DFT results

Sr4SiP4 [P-43n, #218] was studied in r²SCAN+rVV10, where its electron DOS mass mde equals 1.4 m₀, its effective DOS Nc (T = 300 K) equals 4.1e+19 per cm³, its energy separation to the next conduction band equals 0.00 eV, its mh* equals 2.5 m₀, its valence band DOS mass equals 5.4 m₀ and its effective density of states in the valence band at 300 K equals 3.2e+20 per cm³.
Cs4AtBr3 [Cmmm, #65] was studied in r²SCAN+rVV10, where its electron DOS mass mde equals 0.36 m₀, its effective DOS Nc (T = 300 K) equals 5.3e+18 per cm³, its energy separation to the next conduction band equals 0.50 eV, its mh* equals 3.2 m₀, its valence band DOS mass equals 5.0 m₀ and its effective density of states in the valence band at 300 K equals 2.8e+20 per cm³.
Within r²SCAN, CaBi2SnO6 [R3, #146] is found to have an electron DOS mass mde of 2.2 m₀, an effective DOS Nc (T = 300 K) of 8.1e+19 per cm³, an energy separation to the next conduction band of 0.72 eV, a mh* of 11 m₀, a valence band DOS mass of 18 m₀ and an effective density of states in the valence band at 300 K of 1.9e+21 per cm³.
Within r²SCAN+rVV10, C5H9GdN2O8 [C2221, #20] is found to have an electron DOS mass mde of 16 m₀, an effective DOS Nc (T = 300 K) of 1.6e+21 per cm³, a CB1–CB2 separation within the CBM spin channel of 0.00 eV, a mh* of 9.5 m₀, a valence band DOS mass of 9.6 m₀ and an effective density of states in the valence band at 300 K of 7.5e+20 per cm³.
TlPbPmBr6 [P-31c, #163] was studied in r²SCAN+rVV10, where its electron DOS mass mde equals 5.3 m₀, its effective DOS Nc (T = 300 K) equals 3e+20 per cm³, its energy separation to the next conduction band equals 0.00 eV, its mh* equals 1.0 m₀, its valence band DOS mass equals 0.98 m₀ and its effective density of states in the valence band at 300 K equals 2.4e+19 per cm³.
Cs2TlLaO4 [I-4] was studied in r²SCAN+rVV10, where its electron DOS mass mde equals 0.63 m₀, its effective DOS Nc (T = 300 K) equals 1.3e+19 per cm³, its energy separation to the next conduction band equals 2.50 eV, its mh* equals 3.0 m₀, its valence band DOS mass equals 5.7 m₀ and its effective density of states in the valence band at 300 K equals 3.4e+20 per cm³.
BaInF6 [P2/c, #13] was studied in r²SCAN, where its electron DOS mass mde equals 17 m₀, its effective DOS Nc (T = 300 K) equals 1.7e+21 per cm³, its CB1–CB2 separation within the CBM spin channel equals 0.00 eV, its mh* equals 26 m₀, its valence band DOS mass equals 22 m₀ and its effective density of states in the valence band at 300 K equals 2.6e+21 per cm³.
Within r²SCAN+rVV10, Ag3SbF8 [C222, #21] is found to have an electron DOS mass mde of 0.71 m₀, an effective DOS Nc (T = 300 K) of 1.5e+19 per cm³, an energy separation to the next conduction band of 1.46 eV, a mh* of 6.6 m₀, a valence band DOS mass of 11 m₀ and an effective density of states in the valence band at 300 K of 9.3e+20 per cm³.
BaSrOTe [Cmcm, #63] was studied in r²SCAN+rVV10, where its electron DOS mass mde equals 0.93 m₀, its effective DOS Nc (T = 300 K) equals 2.2e+19 per cm³, its energy separation to the next conduction band equals 0.00 eV, its mh* equals 0.53 m₀, its valence band DOS mass equals 0.81 m₀ and its effective density of states in the valence band at 300 K equals 1.8e+19 per cm³.
Fr2CaCl4 [I4/mmm, #139] was studied in r²SCAN+rVV10, where its electron DOS mass mde equals 0.39 m₀, its effective DOS Nc (T = 300 K) equals 6.1e+18 per cm³, its energy separation to the next conduction band equals 0.59 eV, its mh* equals 6.0 m₀, its valence band DOS mass equals 12 m₀ and its effective density of states in the valence band at 300 K equals 1e+21 per cm³.
Within r²SCAN, Cs3LaAc2O6 [C2/m, #12] is found to have an electron DOS mass mde of 1.2 m₀, an effective DOS Nc (T = 300 K) of 3.4e+19 per cm³, an energy separation to the next conduction band of 0.78 eV, a mh* of 1.2 m₀, a valence band DOS mass of 3.9 m₀ and an effective density of states in the valence band at 300 K of 1.9e+20 per cm³.
Within r²SCAN, Ca2TeO5 [C2/c, #15] is found to have an electron DOS mass mde of 0.57 m₀, an effective DOS Nc (T = 300 K) of 1.1e+19 per cm³, an energy separation to the next conduction band of 1.45 eV, a mh* of 1.8 m₀, a valence band DOS mass of 2.4 m₀ and an effective density of states in the valence band at 300 K of 9.6e+19 per cm³.
KNa2AsBr6 [R3, #146] was studied in r²SCAN+rVV10, where its electron DOS mass mde equals 11 m₀, its effective DOS Nc (T = 300 K) equals 8.7e+20 per cm³, its energy separation to the next conduction band equals 0.01 eV, its mh* equals 16 m₀, its valence band DOS mass equals 19 m₀ and its effective density of states in the valence band at 300 K equals 2.1e+21 per cm³.
Rb3InBr6 [P21/c, #14] was studied in r²SCAN+rVV10, where its electron DOS mass mde equals 0.72 m₀, its effective DOS Nc (T = 300 K) equals 1.5e+19 per cm³, its energy separation to the next conduction band equals 0.15 eV, its mh* equals 11 m₀, its valence band DOS mass equals 12 m₀ and its effective density of states in the valence band at 300 K equals 1e+21 per cm³.
Within r²SCAN, Ac2H2TeSe [P-3m1, #164] is found to have an electron DOS mass mde of 0.34 m₀, an effective DOS Nc (T = 300 K) of 5e+18 per cm³, an energy separation to the next conduction band of 0.54 eV, a mh* of 2.5 m₀, a valence band DOS mass of 5.0 m₀ and an effective density of states in the valence band at 300 K of 2.8e+20 per cm³.
Within r²SCAN, LaY7O12 [I212121] is found to have an electron DOS mass mde of 0.60 m₀, an effective DOS Nc (T = 300 K) of 1.2e+19 per cm³, an energy separation to the next conduction band of 0.50 eV, a mh* of 4.6 m₀, a valence band DOS mass of 6.1 m₀ and an effective density of states in the valence band at 300 K of 3.8e+20 per cm³.